Simulation summary

Within the Bethe-Salpeter equation for an X-ray absorption spectrum (on r2SCAN's bands), LuO₄Y (Cm, no. 8) (remark: at one of O's 4 sites) is found to have a BSE absorption cross-section at the first O K-edge peak of 1.90 Mb.